TiPd5Pt6 in Immm
functional: r²SCAN
E above hull: 4 meV per atom
cohesive energy: 5.28 eV/atom
total DOS at the Fermi energy: 1.18 per eV per atom
γ_band: 33.5 mJ/(mol K²)
crystallographic density D_x: 16.12 g/cm³
formation energy with SOC: -0.338 eV/atom

GaVHf in P4/nmm
functional: r²SCAN
E above hull: 15 meV per atom
cohesive energy: 5.05 eV/atom
total DOS at the Fermi energy: 0.77 per eV per atom
γ_band: 5.40 mJ/(mol K²)
crystallographic density D_x: 9.82 g/cm³
formation energy with SOC: -0.426 eV/atom

Bi3In3Se8 in R-3m
functional: r²SCAN+rVV10
E above hull: 89 meV per atom
cohesive energy: 3.12 eV/atom
total DOS at the Fermi energy: 0.21 per eV per atom
γ_band: 7.0 mJ/(mol K²)
crystallographic density D_x: 6.35 g/cm³
formation energy with SOC: -0.405 eV/atom

Al9Co2Mg in P6/mmm
functional: r²SCAN
E above hull: 55 meV per atom
cohesive energy: 3.83 eV/atom
total DOS at the Fermi energy: 0.27 per eV per atom
γ_band: 7.6 mJ/(mol K²)
crystallographic density D_x: 3.21 g/cm³